First-principles data

crystal; space group; system; method; result
monoclinic ordered Mg₀.₂₅Cd₀.₇₅Te; Cm, no. 8; -; HSE; "unit-cell parameter a 17.11 Å; unit cell dimension b 4.628 Å; unit-cell parameter c 7.995 Å; mass density 5.175 g/cm3; average nearest-neighbor distance ⟨dNN⟩ 2.822 Å; angle between the a and c axes of the conventional cell 117.9 deg"
CoNiCu2; R3m; -; optB88-vdW; "mean density of states in a window of roughly ±0.4 eV centred on EF 0.877 states/eV per atom; spin polarization around the Fermi energy -56.44 %; highest spin moment of any atom 1.567 Bohr magnetons"
Y4As3Te; P63/mmc; -; r2SCAN+rVV10; "partial DOS of Y 4d states at EF per eV and Y atom 0.37; partial DOS of As 4s states at EF per eV and As atom 0.001; partial DOS of As 4p states at EF per eV and As atom 0.059; partial DOS of Te 5s states at EF per eV and Te atom 0.003; partial DOS of Te 5p states at EF per eV and Te atom 0.031"
orthorhombic CuPdS₃Sb; P2₁2₁2₁, no. 19; palladium antisite on the copper site, in the growth that favours it most; r2SCAN with HSE06 band edges; defect formation enthalpy with the Fermi energy at midgap 1.04 eV